r²SCAN+D3(BJ) run on HfZrBr₈ (P2) finished: volume of the conventional unit cell = 324.6 Å³, number of formula units Z = 1